Task: estimate the r2SCAN + SOC result for AsCdPSi in I2₁2₁2₁.
Answer: undoped Seebeck coefficient with scattering by density of states (900 K) -532 μV/K

Q: What does HSE06 + SOC give for FNSi₂Sr₆ in Fm-3m?
A: The undoped Seebeck coefficient with scattering by density of states (300 K) is -116 μV/K, the undoped Seebeck coefficient with scattering by density of states (600 K) is -30 μV/K and the undoped Seebeck coefficient with scattering by density of states (900 K) is -6 μV/K.

Task: estimate the HSE06 + SOC result for As₂BaSr in P-62m.
Answer: undoped Seebeck coefficient with scattering by density of states (600 K) -379 μV/K and undoped Seebeck coefficient with scattering by density of states (900 K) -274 μV/K

Task: estimate the r2SCAN + SOC result for WO3 in P63/mcm.
Answer: undoped Seebeck coefficient with scattering by density of states (900 K) -803 μV/K

Task: estimate the r2SCAN + SOC result for AgMnO₄ in P2₁/c (remark: The undoped crystal's own electrons and holes change the coefficient by 10 μV/K or more up to 10¹⁸ per cm³ at 600 K and up to 10²⁰ at 900 K, and the second set's often at heavier doping and lower temperature too. Those values hang on the gap, and on giving electrons and holes the same relaxation time. r2SCAN usually makes a gap too narrow. HSE06 gives these bands a gap of 1.41 eV).
Answer: undoped Seebeck coefficient with scattering by density of states (600 K) 265 μV/K and undoped Seebeck coefficient with scattering by density of states (900 K) 200 μV/K

Task: estimate the HSE06 + SOC result for LaTe2 in Pma2.
Answer: undoped Seebeck coefficient with scattering by density of states (300 K) 53 μV/K, undoped Seebeck coefficient with scattering by density of states (600 K) 95 μV/K and undoped Seebeck coefficient with scattering by density of states (900 K) 106 μV/K

Q: What does HSE06 + SOC give for BaS₃Sn₂ in P2₁/m?
A: The undoped Seebeck coefficient with scattering by density of states (900 K) is 154 μV/K.

Q: What does r2SCAN + SOC give for AgGeP₃Si in Cm (remark: The undoped crystal's own electrons and holes change the coefficient by 10 μV/K or more up to 10²⁰ per cm³ at 300 K, up to 10²⁰ at 600 K and up to 10²⁰ at 900 K, and the second set's often at heavier doping and lower temperature too. Those values, of which some even have their sign reversed, hang on the overlap, and on giving electrons and holes the same relaxation time. r2SCAN can close a real gap. HSE06 gives these bands a gap of 0.31 eV)?
A: The undoped Seebeck coefficient with scattering by density of states (300 K) is -27 μV/K, the undoped Seebeck coefficient with scattering by density of states (600 K) is -14 μV/K and the undoped Seebeck coefficient with scattering by density of states (900 K) is -7 μV/K.

Q: What does HSE06 + SOC give for AsNbNi in Pnma?
A: The undoped Seebeck coefficient with scattering by density of states (300 K) is -14 μV/K, the undoped Seebeck coefficient with scattering by density of states (600 K) is -12 μV/K and the undoped Seebeck coefficient with scattering by density of states (900 K) is -9 μV/K.

Q: What does r2SCAN + SOC give for Ag₂BeGeO₄ in I-4 (remark: The undoped crystal's own electrons and holes change the coefficient by 10 μV/K or more up to 10¹⁹ per cm³ at 900 K, and the second set's often at heavier doping and lower temperature too. Those values, of which some even have their sign reversed, hang on the gap, and on giving electrons and holes the same relaxation time. r2SCAN usually makes a gap too narrow. HSE06 gives these bands a gap of 2.16 eV)?
A: The undoped Seebeck coefficient with scattering by density of states (600 K) is -768 μV/K and the undoped Seebeck coefficient with scattering by density of states (900 K) is -491 μV/K.

Q: What does HSE06 + SOC give for CuNbO₃ in P2₁/c?
A: The undoped Seebeck coefficient with scattering by density of states (900 K) is -979 μV/K.

Q: What does r2SCAN + SOC give for AsCuS₂ in Pnma (remark: The undoped crystal's own electrons and holes change the coefficient by 10 μV/K or more up to 10¹⁹ per cm³ at 600 K and up to 10²⁰ at 900 K, and the second set's often at heavier doping and lower temperature too. Those values, of which some even have their sign reversed, hang on the gap, and on giving electrons and holes the same relaxation time. r2SCAN usually makes a gap too narrow)?
A: The undoped Seebeck coefficient with scattering by density of states (300 K) is -159 μV/K, the undoped Seebeck coefficient with scattering by density of states (600 K) is -245 μV/K and the undoped Seebeck coefficient with scattering by density of states (900 K) is -283 μV/K.

Task: estimate the r2SCAN + SOC result for AgCuGa₂O₄ in P-6m2 (remark: The undoped crystal's own electrons and holes change the coefficient by 10 μV/K or more up to 10¹⁹ per cm³ at 600 K and up to 10²⁰ at 900 K, and the second set's often at heavier doping and lower temperature too. Those values, of which some even have their sign reversed, hang on the gap, and on giving electrons and holes the same relaxation time. r2SCAN usually makes a gap too narrow. HSE06 gives these bands a gap of 1.64 eV).
Answer: undoped Seebeck coefficient with scattering by density of states (600 K) -469 μV/K and undoped Seebeck coefficient with scattering by density of states (900 K) -310 μV/K

Q: What does r2SCAN + SOC give for Bi₂O₆W in P4₂/mnm?
A: The undoped Seebeck coefficient with scattering by density of states (900 K) is -192 μV/K.

Task: estimate the r2SCAN + SOC result for Sc₂Te₃ in C2/m (remark: The undoped crystal's own electrons and holes change the coefficient by 10 μV/K or more up to 10¹⁹ per cm³ at 300 K, up to 10²⁰ at 600 K and up to 10²⁰ at 900 K, and the second set's often at heavier doping and lower temperature too. Those values, of which some even have their sign reversed, hang on the overlap, and on giving electrons and holes the same relaxation time. r2SCAN can close a real gap. HSE06 gives these bands a gap of 0.22 eV).
Answer: undoped Seebeck coefficient with scattering by density of states (300 K) 70 μV/K, undoped Seebeck coefficient with scattering by density of states (600 K) 64 μV/K and undoped Seebeck coefficient with scattering by density of states (900 K) 58 μV/K

Q: What does HSE06 + SOC give for HgMg₂Te₃ in Cc?
A: The undoped Seebeck coefficient with scattering by density of states (900 K) is -992 μV/K.

Q: What does r2SCAN + SOC give for CeLi₂P₂ in P-3m1 (remark: The undoped crystal's own electrons and holes change the coefficient by 10 μV/K or more up to 10¹⁸ per cm³ at 600 K and up to 10¹⁹ at 900 K, and the second set's often at heavier doping and lower temperature too. Those values hang on the gap, and on giving electrons and holes the same relaxation time. r2SCAN usually makes a gap too narrow. HSE06 gives these bands a gap of 1.36 eV)?
A: The undoped Seebeck coefficient with scattering by density of states (600 K) is 768 μV/K and the undoped Seebeck coefficient with scattering by density of states (900 K) is 544 μV/K.

Task: estimate the r2SCAN + SOC result for As₄Cd₂Ge in Pnma (remark: The undoped crystal's own electrons and holes change the coefficient by 10 μV/K or more up to 10¹⁸ per cm³ at 600 K and up to 10¹⁹ at 900 K, and the second set's often at heavier doping and lower temperature too. Those values, of which some even have their sign reversed, hang on the gap, and on giving electrons and holes the same relaxation time. r2SCAN usually makes a gap too narrow. HSE06 gives these bands a gap of 0.66 eV).
Answer: undoped Seebeck coefficient with scattering by density of states (300 K) -604 μV/K, undoped Seebeck coefficient with scattering by density of states (600 K) -299 μV/K and undoped Seebeck coefficient with scattering by density of states (900 K) -183 μV/K

Q: What does HSE06 + SOC give for Ge5Si11 in P1?
A: The undoped Seebeck coefficient with scattering by density of states (600 K) is 122 μV/K and the undoped Seebeck coefficient with scattering by density of states (900 K) is 87 μV/K.

Task: estimate the HSE06 + SOC result for Ag₂S₅Sr₂Zr in C2/m.
Answer: undoped Seebeck coefficient with scattering by density of states (900 K) -113 μV/K

Q: What does HSE06 + SOC give for Cd₄SSe₂Te in I-42m?
A: The undoped Seebeck coefficient with scattering by density of states (900 K) is -804 μV/K.

Q: What does HSE06 + SOC give for AgCuSe₄SnZn in I-4?
A: The undoped Seebeck coefficient with scattering by density of states (600 K) is -620 μV/K and the undoped Seebeck coefficient with scattering by density of states (900 K) is -404 μV/K.

Task: estimate the HSE06 + SOC result for IrSSi in P2₁/c.
Answer: undoped Seebeck coefficient with scattering by density of states (900 K) 759 μV/K

Task: estimate the r2SCAN + SOC result for CuInSiTe₄ in I-4 (remark: The undoped crystal's own electrons and holes change the coefficient by 10 μV/K or more up to 10¹⁸ per cm³ at 900 K, and the second set's often at heavier doping and lower temperature too. Those values hang on the gap, and on giving electrons and holes the same relaxation time. r2SCAN usually makes a gap too narrow. HSE06 gives these bands a gap of 1.51 eV).
Answer: undoped Seebeck coefficient with scattering by density of states (600 K) 538 μV/K and undoped Seebeck coefficient with scattering by density of states (900 K) 231 μV/K

Task: estimate the HSE06 + SOC result for Ga₃Ta in I4/mmm.
Answer: undoped Seebeck coefficient with scattering by density of states (300 K) 2 μV/K, undoped Seebeck coefficient with scattering by density of states (600 K) -9 μV/K and undoped Seebeck coefficient with scattering by density of states (900 K) -9 μV/K

Q: What does r2SCAN + SOC give for half-Heusler LiInGe in F-43m (remark: The undoped crystal's own electrons and holes change the coefficient by 10 μV/K or more up to 10¹⁸ per cm³ at 300 K, up to 10¹⁹ at 600 K and up to 10²⁰ at 900 K, and the second set's often at heavier doping and lower temperature too. Those values, of which some even have their sign reversed, hang on the gap, and on giving electrons and holes the same relaxation time. r2SCAN can close a real gap)?
A: The undoped Seebeck coefficient with scattering by density of states (300 K) is -59 μV/K, the undoped Seebeck coefficient with scattering by density of states (600 K) is -58 μV/K and the undoped Seebeck coefficient with scattering by density of states (900 K) is -51 μV/K.

Task: estimate the r2SCAN + SOC result for InSiTe₃ in C2/m (remark: The undoped crystal's own electrons and holes change the coefficient by 10 μV/K or more up to 10¹⁸ per cm³ at 600 K and up to 10¹⁹ at 900 K, and the second set's often at heavier doping and lower temperature too. Those values, of which some even have their sign reversed, hang on the gap, and on giving electrons and holes the same relaxation time. r2SCAN usually makes a gap too narrow. HSE06 gives these bands a gap of 0.91 eV).
Answer: undoped Seebeck coefficient with scattering by density of states (600 K) 120 μV/K and undoped Seebeck coefficient with scattering by density of states (900 K) -36 μV/K

Q: What does HSE06 + SOC give for Rb₂Se₂ in P-62m?
A: The undoped Seebeck coefficient with scattering by density of states (900 K) is -993 μV/K.

Q: What does r2SCAN + SOC give for Ag4(SO4)Te in P213 (remark: The undoped crystal's own electrons and holes change the coefficient by 10 μV/K or more up to 10¹⁸ per cm³ at 900 K, and the second set's often at heavier doping and lower temperature too. Those values hang on the gap, and on giving electrons and holes the same relaxation time. r2SCAN usually makes a gap too narrow. HSE06 gives these bands a gap of 1.73 eV; The holes are so heavy that they may hop rather than move in bands, which the calculation assumes)?
A: The undoped Seebeck coefficient with scattering by density of states (900 K) is -631 μV/K.

Q: What does r2SCAN + SOC give for Ag₃AsS₄ in Pmn2₁ (remark: The undoped crystal's own electrons and holes change the coefficient by 10 μV/K or more up to 10¹⁹ per cm³ at 900 K, and the second set's often at heavier doping and lower temperature too. Those values hang on the gap, and on giving electrons and holes the same relaxation time. r2SCAN usually makes a gap too narrow. HSE06 gives these bands a gap of 1.56 eV)?
A: The undoped Seebeck coefficient with scattering by density of states (600 K) is -676 μV/K and the undoped Seebeck coefficient with scattering by density of states (900 K) is -435 μV/K.

Q: What does r2SCAN + SOC give for Cu3Mg2SbO6 in R-3c (remark: The undoped crystal's own electrons and holes change the coefficient by 10 μV/K or more up to 10¹⁸ per cm³ at 900 K, and the second set's often at heavier doping and lower temperature too. Those values hang on the gap, and on giving electrons and holes the same relaxation time. r2SCAN usually makes a gap too narrow. HSE06 gives these bands a gap of 2.50 eV)?
A: The undoped Seebeck coefficient with scattering by density of states (900 K) is -776 μV/K.

Q: What does HSE06 + SOC give for CdSnTe₄Tl₂ in I-42m?
A: The undoped Seebeck coefficient with scattering by density of states (600 K) is 151 μV/K and the undoped Seebeck coefficient with scattering by density of states (900 K) is 136 μV/K.